crystal & space group & theory & result \\
\hline
ScCoNiSi3 & I4/mmm & PBE & volume of the unit cell (24 atoms) 342.5 Å³ \\
AgCuF$_5$Rb & C2/c, No. 15 & r2SCAN+rVV10 & volume of the unit cell 475.2 Å³; number of formula units Z 4 \\
CsTl(SeH)$_2$ & I4/m & r2SCAN+rVV10 & volume of the unit cell 609.6 Å³; number of formula units Z 4 \\
CoFe$_2$Cu$_2$ & P2/m & r²SCAN & volume of the unit cell 115.8 Å³; number of formula units Z 2 \\
Cs2Ac2USe6 & C2/m & r2SCAN+rVV10 & volume of the unit cell 865.7 Å³; number of formula units Z 2 \\
Al$_2$WO$_6$ & P$\bar{3}$1m & LDA & volume of the unit cell 82.14 Å³; number of formula units Z 1; volume per atom 9.127 Å³ \\
CdAgScTe$_3$ & P1 & MS0 & volume of the unit cell (Z = 1) 204.6 Å³ \\
Ta$_3$W$_2$Si$_3$B & P6$_3$/mcm & r²SCAN & volume of the unit cell 252.4 Å³; number of formula units Z 2 \\
H2NiSeO5 & C2/c & PBE & volume of the unit cell 387.3 Å³; number of formula units Z 4 \\
LaCu$_4$P$_2$ & R$\bar{3}$m & LDA & volume of the unit cell (hexagonal axes, 21 atoms) 303.2 Å³ \\
Y$_6$RuSn$_2$ & P$\bar{6}$2m & r²SCAN & volume of the unit cell (9 atoms) 249.0 Å³ \\
MoRu & P-6m2 & r²SCAN & volume of the unit cell 29.05 Å³; number of atoms in the cell 2 \\
AlGaTe3 & P21/m & HSE06+D3(BJ) & volume of the unit cell (Z = 2) 295.0 Å³ \\
ZnCdHgAsI$_3$ & Pm & PET-OMAD-S (machine-learned potential) & volume of the unit cell 244.9 Å³; number of atoms in the cell 7 \\
Ta5WNb2C6 & Pm & PBEsol & volume of the unit cell 168.2 Å³; number of atoms in the cell 14 \\
K$_2$PtAu$_3$ & R$\bar{3}$m & r²SCAN & volume of the unit cell (hexagonal axes, 18 atoms) 388.3 Å³ \\